Calculations on Ba2AlCrTe5 (space group Cmc2_1) with r²SCAN+rVV10 yield an a-axis hole effective mass of 0.42 m_e, a hole mass parallel to the c-axis of 0.65 m_e and a mh* (∥ b) of 42 m_e.
With r²SCAN+rVV10, we obtain for C8H8Cu2Mo4N4O13 (space group P-1) a mh* (∥ b) of 23 m_e.
With r2SCAN, we obtain for CsCuF4 (space group I4/mcm) a hole effective mass mh* in the (001) plane of 20 m_e and a hole mass parallel to the c-axis of 10 m_e.
Calculations on NaPt2Se3 (space group P63mc) with r2SCAN yield a hole effective mass mh* in the (001) plane of 1.9 m_e and a hole mass parallel to the c-axis of 8.8 m_e.
With r²SCAN+rVV10, we obtain for Nb3SeBr7 (space group P3m1) a hole effective mass mh* in the (001) plane of 6.8 m_e and a hole mass parallel to the c-axis of 6.9 m_e.
With r2SCAN, we obtain for Rb2ZrTe3O12 (space group R-3m) a hole effective mass mh* in the (001) plane of 6.1 m_e and a hole mass parallel to the c-axis of 1.4 m_e.
Calculations on Ni15O28 (space group P-1) with r²SCAN+U yield a hole effective mass at 6° from the c axis of 3.1 m_e, an a-axis hole effective mass of 14 m_e and a hole effective mass at 5° from the normal to the ac plane of 42 m_e.
Calculations on C16H16N2OS (space group P-1) with r²SCAN+rVV10 yield a m* of holes at 8° from the normal to (100) of 7.9 m_e and a mh* (8° from b) of 22 m_e.
Calculations on Ba2HoInSe5 (space group Cmc2_1) with r²SCAN+rVV10 yield a mh* (∥ b) of 0.50 m_e, a hole mass parallel to the c-axis of 2.3 m_e and an a-axis hole effective mass of 2.4 m_e.
Calculations on C24H28N4O4 (space group P-1) with r²SCAN+rVV10 yield a hole effective mass at 4° from the c axis of 6.4 m_e and a m* of holes at 6° from the normal to (100) of 38 m_e.
Calculations on Ba2Sr3Sb4 (space group P2_1/c) with r²SCAN+rVV10 yield an effective hole mass along a direction 19° from the a axis of 0.57 m_e, a mh* (19° from c*) of 1.4 m_e and a mh* (∥ b) of 1.9 m_e.
Calculations on GdFe(CN)6·4H2O (space group Cmcm) with r²SCAN+rVV10 yield a mh* (∥ b) of 3.6 m_e, an a-axis hole effective mass of 7.2 m_e and a hole mass parallel to the c-axis of 11 m_e.
Calculations on lithium peroxide (space group C2/m) with r2SCAN yield a mh* (14° from c*) of 1.4 m_e, a mh* (∥ b) of 3.0 m_e and an effective hole mass along a direction 14° from the a axis of 17 m_e.
With r2SCAN, we obtain for CaGe2NbO7 (space group C2) a hole effective mass mh* at 15° to the [101] axis of 5.6 m_e, a mh* (∥ b) of 32 m_e and a hole effective mass mh* at 6° to the [10−1] axis of 36 m_e.
With r²SCAN+rVV10, we obtain for KDy(C2O4)(SO4)·H2O (space group P2_1/c) an a-axis hole effective mass of 6.8 m_e.
With r²SCAN+rVV10, we obtain for Cs3AtCl2 (space group P-3m1) a hole effective mass mh* in the (001) plane of 2.6 m_e.